Simulation summary

formula	symmetry	theory	unit-cell volume [Å³]	number of formula units Z	volume per atom [Å³]
lead metavanadate	C2/m, #12	r²SCAN	274.5	2	15.25